Fe7Ru2Si9 (P-3m1), spin-orbit: if heavy / isotropic Eliashberg theory in r2SCAN / superconducting temperature by isotropic Eliashberg theory in r2SCAN, with any correction for spin-orbit coupling 0.0 K